Computed values

Task: estimate the DFT (r2SCAN) result for LaMgAg in P-62m, No. 189.
Answer: electrical resistivity along the a axis at room temperature 110 μΩ cm and ρ_c(300 K) 55 μΩ cm

Task: estimate the DFT (r2SCAN) result for Pd3Te2 in R32, No. 155.
Answer: electrical resistivity along the a axis at room temperature 18 μΩ cm and ρ_c(300 K) 18 μΩ cm

Q: What does DFT (r2SCAN) give for TiV3Ga2C2 in P3m1, No. 156?
A: The electrical resistivity along the a axis at room temperature is 27 μΩ cm and the ρ_c(300 K) is 53 μΩ cm.

Task: estimate the DFT (r2SCAN) result for LiCaSn in P-6m2, No. 187.
Answer: electrical resistivity along the a axis at room temperature 52 μΩ cm and ρ_c(300 K) 58 μΩ cm

Q: What does DFT (r2SCAN) give for Pd5AlSi in P4/mmm, No. 123?
A: The electrical resistivity along the a axis at room temperature is 12 μΩ cm and the ρ_c(300 K) is 11 μΩ cm.

In experiments on Ti5Ge3 (P63/mcm), the resistivity is 163.9 μΩ cm (298 K).
Task: estimate the DFT (r2SCAN) result for Ti5Ge3 in P6_3/mcm, No. 193.
Answer: electrical resistivity along the a axis at room temperature 76 μΩ cm and ρ_c(300 K) 38 μΩ cm